Crystal  Symmetry  Case  Functional  Result
tetragonal MgHgSn2P4  I-4, No. 82  -  HSE06 + SOC  S_undoped(900 K) with DOS scattering -722 uV/K
orthorhombic Gd2B3C2  Cmmm, No. 65  -  r2SCAN+SOC  calculated energy gap 0.00 eV
orthorhombic Sr2CaP4  Fdd2, No. 43  holes  HSE06 + SOC  thermoelectric power at 600 K and a carrier density of 1e+18 cm⁻³ 727 uV/K; thermoelectric power at 600 K and a carrier density of 1e+19 cm⁻³ 529 uV/K; thermoelectric power at 600 K and a carrier density of 1e+20 cm⁻³ 330 uV/K; thermoelectric power at 600 K and a carrier density of 1e+21 cm⁻³ 135 uV/K
monoclinic Ca2BiIrO6  P2_1/c, No. 14  -  r2SCAN meta-GGA  electron occupation of the 6s subshell per bismuth atom 1.7; mean energy of the filled bismuth 6s states measured from the Fermi level -9.23 eV; electron occupation of the 6p subshell per bismuth atom 1.3; mean energy of the filled bismuth 6p states measured from the Fermi level -5.26 eV; electron occupation of the 5d subshell per iridium atom 6.4; mean energy of the filled iridium 5d states measured from the Fermi level -4.42 eV
CsRb2BiF6  R3  -  PBEsol+D3(BJ)  E_f -2.69 eV atom⁻¹
cubic Mg3N2  Ia-3, No. 206  magnesium vacancy  r2SCAN with HSE06 band edges  (+4/+3) transition level above the valence band 0.25 eV; (+4/+3) transition level below the conduction band 2.51 eV; (-1/-2) double acceptor level above the valence band 1.66 eV; (-1/-2) double acceptor level below the conduction band 1.09 eV
Na3ErCl6  P21/c  -  r2SCAN+rVV10  rms displacement of Na along the a axis at 298 K 0.180 Å; √⟨u_b²⟩ of Na at 298 K 0.153 Å; root-mean-square displacement of sodium along the c axis at 298 K 0.214 Å; rms displacement of Er along the a axis at 298 K 0.127 Å; √⟨u_b²⟩ of Er at 298 K 0.116 Å; root-mean-square displacement of erbium along the c axis at 298 K 0.126 Å
orthorhombic BaCu(CO3)F2  Pbcm, No. 57  -  r2SCAN meta-GGA  electron effective mass m* 9.30 m_0
Mn2MoF7  C2  -  r2SCAN meta-GGA  shear modulus G 20 GPa; E-modulus 54 GPa
tetragonal Ca3SiSe5  P4_2/mcm, No. 132  -  r2SCAN meta-GGA  cell volume per atom 29.0 Å³ per atom
tetragonal VRh3Zn2  P4/mmm, No. 123  -  r2SCAN meta-GGA  PDOS(EF) of vanadium 3d orbitals per eV per atom of V 0.91; PDOS(EF) of rhodium 4d orbitals per eV per atom of Rh 0.41; PDOS(EF) of zinc 3d orbitals per eV per atom of Zn 0.011
trigonal Fe2AlSi2  P-3m1, No. 164  -  DFT (PBEsol)  E_f -0.41 eV atom⁻¹